Calculated properties

amorphous Ta91Hf9 oxide by r2SCAN+rVV10 (remark: a learned potential made the glass) → vibrational entropy at 300 K 2.45 k_B per atom, zero-point energy 71.4 meV/atom
amorphous (In$_2$O$_3$)$_{0.699}$(SnO$_2$)$_{0.23}$(Ga$_2$O$_3$)$_{0.071}$ by r2SCAN+rVV10 (remark: a learned potential made the glass) → vibrational entropy at 300 K 2.63 k_B per atom, zero-point energy 61.8 meV/atom
amorphous In66Ga24Sn10 oxide by r2SCAN+rVV10 (remark: a learned potential made the glass) → vibrational entropy at 300 K 2.57 k_B per atom, zero-point energy 63.4 meV/atom
amorphous C56Si44 at 2.352 g/cm³ by r2SCAN+rVV10 (remark: a learned potential made the glass) → vibrational entropy at 300 K 1.31 k_B per atom, zero-point energy 102 meV/atom
amorphous In40Ga26Sn23Zn11 oxide by r2SCAN+rVV10 (remark: a learned potential made the glass) → vibrational entropy at 300 K 2.53 k_B per atom, zero-point energy 64.9 meV/atom
amorphous Fe$_{74}$Ta$_{10}$Si$_{16}$ by r2SCAN meta-GGA (remark: a learned potential made the glass) → vibrational entropy at 300 K 3.50 k_B per atom, zero-point energy 39.0 meV/atom
amorphous Si$_{0.51}$B$_{0.49}$O$_{1.149}$N$_{0.404}$ by r2SCAN+rVV10 (remark: a learned potential made the glass) → vibrational entropy at 300 K 1.50 k_B per atom, zero-point energy 119 meV/atom
amorphous Al$_{0.76}$Si$_{0.24}$O$_{0.679}$N$_{0.627}$ by r2SCAN+rVV10 (remark: a learned potential made the glass) → vibrational entropy at 300 K 1.46 k_B per atom, zero-point energy 96.9 meV/atom